First-principles data

## As6Ce2Sr3Zr in C2/m, No. 12
r2SCAN+rVV10 results
electron effective mass me* at 16° from the (001) normal: 12 m_0
electron effective mass along b: 16 m_0
me* (16° from [100]): 17 m_0

## PuSe8Tl4Y3 in R-3m, No. 166
r2SCAN+rVV10 results
conduction-band effective mass parallel to the ab plane: 7.6 m_0

## Fe2O3Pr2Se2 in I4/mmm, No. 139
r2SCAN results
conduction-band effective mass parallel to the ab plane: 21 m_0

## O6PdSe2 in P2_1/c, No. 14
r2SCAN results
electron effective mass me* at 14° from the (001) normal: 1.4 m_0
electron effective mass along b: 1.6 m_0
me* (14° from [100]): 1.9 m_0

## La2O5RaZn in I4/mcm, No. 140
r2SCAN results
conduction-band effective mass parallel to the ab plane: 0.73 m_0
effective electron mass in the c direction: 3.0 m_0

## NiRb2S4V in Fddd, No. 70
r2SCAN+rVV10 results
electron effective mass along the a axis: 3.8 m_0
electron effective mass along b: 12 m_0

## MgSeO4 in Pnma
r2SCAN results
electron effective mass along the a axis: 0.47 m_0
effective electron mass in the c direction: 0.57 m_0
electron effective mass along b: 0.68 m_0

## low-temperature rhombohedral GaMo4S8
r2SCAN results
conduction-band effective mass parallel to the ab plane: 12 m_0
effective electron mass in the c direction: 7.3 m_0